DFT results

We ran GGA-PBEsol on Ti3Ge (No. 139) and found that its ρ_0λ averaged over transport directions is 12.25 10⁻¹⁶ Ω m², its in-plane ρ_0 × λ (⊥ c) is 11.23 10⁻¹⁶ Ω m², its ρ_0 × λ (∥ c) is 14.95 10⁻¹⁶ Ω m² and its Poisson's ratio (Voigt–Reuss–Hill average) is 0.285.
We ran GGA-PBEsol on Y2CuAl (No. 123) and found that its ρ_0λ averaged over transport directions is 17.40 10⁻¹⁶ Ω m², its in-plane ρ_0 × λ (⊥ c) is 22.71 10⁻¹⁶ Ω m², its ρ_0 × λ (∥ c) is 11.86 10⁻¹⁶ Ω m², its Poisson's ratio (Voigt–Reuss–Hill average) is 0.270, its aggregate compressional wave velocity V_P is 4.889 km/s and its polycrystalline transverse sound velocity is 2.744 km/s.